Simulation summary

We ran r2SCAN on Dy5S7 in C2/m (remark: 4f moments left out) and found that its net moment is 0.00 μB/formula unit.

When strontium bismuth iodide (Sr3Bi4I2) in I4/mmm, No. 139 is calculated with r2SCAN+rVV10, the total magnetic moment is 0.00 μB per formula unit.

We ran r2SCAN on calcium vanadium oxide (CaV5O11) in P-1, No. 2 and found that its magnetic moment is 0.00 μB per formula unit.

When Co2PdPtNi5 intermetallic in P1, No. 1 is calculated with PBEsol (remark: doubtful: it relaxed to a cell whose proportions differ from the given one's by over 8%; another spin order may be lower), the total spin moment is 7.62 μB/formula unit.

When CrIr2Ni intermetallic in I-4m2, No. 119 is calculated with TASK, the total spin moment per formula unit is 0.01 μB.

When barium magnesium germanide (BaMg2Ge2) in I4/mmm, No. 139 is calculated with r2SCAN, the net magnetic moment is 0.00 μB/formula unit.

We ran r2SCAN on manganese cobalt antimonide (Mn2Co5Sb) in P4/mmm, No. 123 and found that its total magnetic moment is 15.51 μB per formula unit.

We ran r2SCAN+rVV10 on NaCaPuBr6 in P-31c and found that its total magnetic moment is 5.00 μB per formula unit.

When NaLuHgF6 in P-62c is calculated with PBE0, the total magnetic moment is 0.00 μB/formula unit.

When SiTe in Cmc21, No. 36 is calculated with r2SCAN+rVV10, the net magnetic moment is 0.00 μB per formula unit.

When cobalt palladium silicide (CoPd3Si8) in Pm-3m, No. 221 is calculated with PBEsol, the magnetic moment per formula unit is 0.00 μB.

We ran v2-sregTM on UBi2 intermetallic in Pnma, No. 62 (remark: another spin order may be lower) and found that its net moment is 2.31 μB/formula unit.

When V2MnRu3 intermetallic in P4/mmm, No. 123 is calculated with HSE06 (remark: not the ground state), the total magnetic moment per formula unit is 5.14 μB.

We ran r2SCAN on Mo3S7I4 in R3, No. 146 and found that its total spin moment is 0.00 μB per formula unit.

When promethium zirconium oxide (Pm2Zr2O7) in Fd-3m, No. 227 is calculated with r2SCAN (remark: 4f moments left out), the total magnetic moment is 0.00 μB per formula unit.

When lithium manganese nickel oxide (Li3MnNi2O6) in C2/m, No. 12 is calculated with PBE+U (remark: other calculations of this phase find no net moment), the total spin moment per formula unit is 6.0 μB.